Simulation summary

MoSeS on MoSe2 by HSE06 with r2SCAN's spin-orbit shift → theoretical bandgap of MoSe<sub>2</sub> 1.795 eV, theoretical bandgap of MoSeS 1.938 eV
WSi<sub>2</sub>N<sub>4</sub>/antimonene heterobilayer by HSE06 with r2SCAN's spin-orbit shift → theoretical bandgap of antimonene 1.466 eV, theoretical bandgap of WSi<sub>2</sub>N<sub>4</sub> 2.730 eV